DFT results

Calculations on AsGeNi2 (space group P-6m2, #187) (slab: large) with RPBE (remark: +0.62 eV on another face) yield an adsorption energy of O by RPBE of 0.98 eV.